Calculated properties

MACE-MPA-0 (machine-learned potential) predicts that antimony arsenide (space group R3m) (remark: doubtful: it relaxed to a cell whose proportions differ from the given one's by over 8%) has a unit cell volume (hexagonal axes) of 163.5 Å³ and a number of formula units Z of 3. r2SCAN+rVV10 predicts that Ra$_{4}$SbBr$_{4}$ (space group C2/m) has a unit cell volume (18 atoms) of 830.9 Å³. DFT-PBE predicts that LiBa$_{2}$AlSn$_{2}$ (space group P$\bar{4}$m2) has a unit cell volume (6 atoms) of 188.5 Å³. DFT (r2SCAN) gives Sr$_{3}$Ga$_{4}$Ge$_{4}$ (space group C2/m) a unit cell volume (Z = 2) of 520.3 Å³. DFT-PBEsol predicts that K$_{4}$AgAuSbP (space group Cm) has a unit cell volume of 483.6 Å³ and a number of formula units Z of 2. MACE-MPA-0 (machine-learned potential) predicts that Be$_{3}$ZnSe$_{4}$ (space group P$\bar{4}$3m) has a unit cell volume of 152.3 Å³, a number of atoms in the cell of 8 and a volume per atom of 19.03 Å³. DFT (r2SCAN) predicts that Ti$_{3}$Nb$_{2}$Ru$_{2}$ (space group R$\bar{3}$m) has a unit cell volume (hexagonal axes, 21 atoms) of 329.1 Å³. r2SCAN+rVV10 gives Au$_{3}$AsSe$_{3}$ (space group R3c) a unit cell volume (hexagonal axes, 42 atoms) of 979.0 Å³ and a volume per atom of 23.31 Å³. r2SCAN+rVV10 gives ZrTiS$_{2}$Se$_{2}$ (space group P3m1) a unit cell volume of 135.0 Å³ and a number of formula units Z of 1. DFT-PBEsol gives AgGa$_{2}$AsSe$_{2}$ (space group I$\bar{4}$m2) a unit cell volume (Z = 2) of 286.0 Å³ and a volume per atom of 23.84 Å³. DFT (r2SCAN) predicts that Al2O3 (space group C2/m) has a unit cell volume of 592.2 Å³ and a number of formula units Z of 12. EAM (force field) predicts that Pd (space group Fm-3m) has a unit cell volume (4 atoms) of 58.86 Å³. PET-MAD-S 1.6 (machine-learned potential) predicts that α-tungstia (space group P4/nmm) has a unit cell volume (Z = 2) of 111.2 Å³. hybrid DFT (HSE06) predicts that YPdZnGe$_{2}$ (space group I$\bar{4}$m2) has a unit cell volume of 180.1 Å³, a number of formula units Z of 2 and a volume per atom of 18.01 Å³. r2SCAN+rVV10 gives Ge$_{4}$Te$_{3}$Se (space group P2/c) a unit cell volume of 413.9 Å³ and a number of formula units Z of 2. DFT-PBE gives KRbFe4As4 (space group Cmmm) a unit cell volume of 408.0 Å³, a number of formula units Z of 2 and a volume per atom of 20.40 Å³. r2SCAN+rVV10 predicts that Ca$_{4}$GeSi$_{4}$O$_{14}$·5H$_{2}$O (space group P1) has a unit cell volume (38 atoms) of 367.5 Å³. hybrid DFT (HSE06) gives Ta2AgGa5 (space group P4/mmm) a unit cell volume (Z = 1) of 130.7 Å³. DFT (r2SCAN) gives Zr$_{2}$MoZn (space group P4/mmm) a unit cell volume (4 atoms) of 74.56 Å³ and a volume per atom of 18.64 Å³. DFT-PBEsol gives Y$_{3}$Ru$_{2}$Au (space group P4/mmm) a unit cell volume of 120.3 Å³, a number of atoms in the cell of 6 and a volume per atom of 20.05 Å³. r2SCAN+rVV10 predicts that Rb$_{2}$C$_{10}$Te$_{3}$ (space group P2/m) has a unit cell volume (30 atoms) of 612.3 Å³. vdW-DF predicts that inverse perovskite Ba$_{3}$PbO (space group Pm$\bar{3}$m) has a unit cell volume of 175.8 Å³ and a number of formula units Z of 1. DFT-PBE predicts that CaFe3Ti4O12 (space group Im-3) has a unit cell volume of 422.4 Å³ and a number of atoms in the cell of 40. DFT (r2SCAN) gives Li$_{7}$VAs$_{4}$ (space group C2/c) a unit cell volume of 855.8 Å³ and a number of atoms in the cell of 48.